When Au3V2 (P4/nmm) is calculated with hybrid DFT (HSE06) (remark: doubtful: the cells may be in different spin or electronic states, so their differences needn't come from the stated change; other calculations of this phase find no net moment), the total magnetic moment is 3.17 μB per formula unit.

When Pd4Fe3 (I4/mmm) is calculated with DFT (r2SCAN), the total magnetic moment is 10.8 μB per formula unit.

When AgCsF5 (P4/nmm) is calculated with r²SCAN+rVV10, the total magnetic moment is 0.00 μB per formula unit.

We ran DFT (r2SCAN) on Ir5La8Ba (C2/m) (remark: the magnetic order is undecided) and found that its total magnetic moment is 0.37 μB per formula unit.